Calculated properties

ScZrSn in P63/mmc was studied in DFT (r2SCAN), where its crystallographic density Dx equals 6.40 g/cm^3, its signed distance to the hull of all other phases (positive above) equals 44 meV/atom, its energy of cohesion equals 4.91 eV per atom and its Fermi-level density of states equals 0.98 per eV per atom.